First-principles data

r2SCAN+rVV10 run on amorphous Ta2O5–HfO2 (37.9 mol% Ta2O5, 62.1 mol% HfO2) (remark: a learned potential made the glass) finished: vibrational specific heat (harmonic, T = 500 K) = 0.334 J g⁻¹ K⁻¹, vibrational specific heat (harmonic, T = 600 K) = 0.346 J g⁻¹ K⁻¹
r2SCAN+rVV10 run on glassy silicon aluminum oxynitride (Al/(Si+Al) = 0.07, N/(N+O) = 0.48) (remark: a learned potential made the glass) finished: vibrational specific heat (harmonic, T = 500 K) = 0.965 J g⁻¹ K⁻¹, vibrational specific heat (harmonic, T = 600 K) = 1.03 J g⁻¹ K⁻¹
r2SCAN+rVV10 run on amorphous In11Sb12Te77 (at.%) (remark: a learned potential made the glass) finished: vibrational specific heat (harmonic, T = 500 K) = 0.197 J g⁻¹ K⁻¹, vibrational specific heat (harmonic, T = 600 K) = 0.198 J g⁻¹ K⁻¹
r²SCAN run on amorphous Zr41Be23Ti14Cu12Ni10 (remark: a learned potential made the glass) finished: vibrational specific heat (harmonic, T = 100 K) = 0.229 J g⁻¹ K⁻¹, vibrational specific heat (harmonic, T = 150 K) = 0.296 J g⁻¹ K⁻¹, vibrational specific heat (harmonic, T = 200 K) = 0.334 J g⁻¹ K⁻¹, vibrational specific heat (harmonic, T = 250 K) = 0.358 J g⁻¹ K⁻¹, vibrational specific heat (harmonic, T = 300 K) = 0.373 J g⁻¹ K⁻¹, vibrational specific heat (harmonic, T = 400 K) = 0.391 J g⁻¹ K⁻¹